Simulation summary

LaScNb2O8 [I-4] | DFT (PBEsol) | volume of the conventional unit cell (24 atoms) 293.6 Å³
Ga7P3Sb4 [R3m] | PET-OMat-S (machine-learned potential) | unit-cell volume (hexagonal axes) 1091 Å³ | number of formula units Z 3
HfSiTe (hafnium silicon telluride) [P4/nmm] | DFT (r2SCAN) | unit cell volume (6 atoms) 136.9 Å³
YCu2ScO4 [R-3m] | optB86b-vdW | unit-cell volume (hexagonal axes) 338.2 Å³ | number of formula units Z 3 | volume per atom 14.09 Å³
MgCd2FeSn2O8 [C2/m] | r2SCAN+U | cell volume (Z = 2) 360.1 Å³ | volume per atom 12.86 Å³
AsAuSr [P6$_3$/mmc] | PET-OMat-S (machine-learned potential) | cell volume V (Z = 2) 153.1 Å³ | volume per atom 25.51 Å³
AsF$_6$Rb$_2$Tl [R3] | DFT (r2SCAN) | unit cell volume (hexagonal axes, Z = 3) 594.6 Å³ | volume per atom 19.82 Å³
BaRaPd2O6 [P3m1] | PBEsol0 | volume of the unit cell 149.2 Å³ | number of atoms in the cell 10 | volume per atom 14.92 Å³
Ag$_2$Zn$_3$ [R$\bar{3}$m] | DFT (PBEsol) | cell volume (hexagonal axes, 15 atoms) 224.1 Å³
PtTe [P$\bar{6}$m2] | DFT (PBEsol) | volume of the unit cell (2 atoms) 44.05 Å³
CGeTe$_4$ [C2] | DFT (PBE) | unit cell volume (24 atoms) 853.7 Å³
As$_2$BaIr [R$\bar{3}$m] | N12 (remark: doubtful: it relaxed to a cell whose proportions differ from the given one's by over 8%) | volume of the unit cell (hexagonal axes, 12 atoms) 260.9 Å³ | volume per atom 21.74 Å³